r2SCAN with HSE06 band edges gives N on O's site in BaGa(BO3)F2 (P63/m) (in the growth that favours it most) (remark: further charges may be stable) a formation energy with Fermi level at valence band top (charge +3) of 0.24 eV, a formation energy with Fermi level at valence band top (charge +2) of 0.43 eV, a formation energy with Fermi level at valence band top (charge +1) of 1.70 eV, a formation energy with Fermi level at valence band top (charge 0) of 2.85 eV and a formation energy with Fermi level at valence band top (charge -1) of 6.04 eV.
rVV10 predicts that monoclinic TiZr₂Se₆ (#12) has a lowest optical phonon at the zone centre (negative if imaginary) of -73.62 cm⁻¹.
revTPSS predicts that tetragonal Sn₆Ru₄Y (#121) (remark: doubtful: it includes the strain energy of another functional's geometry) has a formation energy of -0.41 eV per atom.
r2SCAN gives cubic Cr₄MnZnS₈ (#216) a volume of 18.1 Å³ per atom.
r2SCAN+rVV10 gives rhombohedral RhAg₂Cl₆ (#148) an exfoliation energy of 15.4 meV/Å², an exfoliation energy of 63 meV/atom, a layer states at Fermi level of 1.01 per eV per atom and a layer work function of 6.91 eV.
r2SCAN gives the 99Ru Mössbauer spectrum of Y3Ru2Si3 (Cmcm) an isomer shift against Ru metal (Ru) of -0.26 mm/s, a quadrupole coupling (Ru) of -0.40 mm/s, a field gradient Vzz (Ru) of -5.18 ×10²¹ V/m² and a field gradient's asymmetry (Ru) of 0.36.
r2SCAN gives a tetragonal PbMgTh(112) slab (#139) (remark: on (112), N next to Th, H to Mg and Th) an energy of NH3's fragments side by side in r2SCAN of -1.75 eV.
r2SCAN and HSE06 predicts that orthorhombic TiZrCuO₅ (#19) (remark: signs depend on the cell's orientation) has a piezoelectric strain coefficient (d14) of 5.3 pC/N, a piezoelectric strain coefficient (d25) of -1.3 pC/N and a piezoelectric strain coefficient (d36) of 0.0 pC/N.
HSE06 + spin-orbit coupling gives positive charge carriers (holes) in orthorhombic CaC₂O₄ (calcium oxalate) (#53) (remark: The holes are so heavy that they may hop rather than move in bands, which the calculation assumes) a highest power factor over relaxation time (300 K) of 5.1 ×10¹⁰ W/(m K² s), a highest power factor over relaxation time (600 K) of 3.9 ×10¹⁰ W/(m K² s) and a highest power factor over relaxation time (900 K) of 3.3 ×10¹⁰ W/(m K² s).
r2SCAN with HSE06 band edges gives interstitial Ca in orthorhombic Ti₂CaO₅ (#55) (remark: further charges may be stable) a zero phonon line (hole capture at charge +1) of 3.59 eV, a relaxation energy (hole capture at charge +1) of 0.63 eV, a mean phonon energy (hole capture at charge +1) of 81 meV, a lower bound on the Huang Rhys factor (hole capture at charge +1) of 7.8, a classical barrier to nonradiative capture (hole capture at charge +1) of 3.45 eV and an emission peak if radiative (hole capture at charge +1) of 2.95 eV.
LDA (VWN) gives tetragonal Ga₃Co₄W (#123) a density of states within about 0.2 eV of the Fermi level of 0.611 states/eV per atom.
r2SCAN predicts that orthorhombic Hf₂Mg₂Sc₃ (#65) has an elastic constant (C44) of 8.6 GPa, an elastic constant (C55) of 43.6 GPa and an elastic constant (C66) of 46.0 GPa.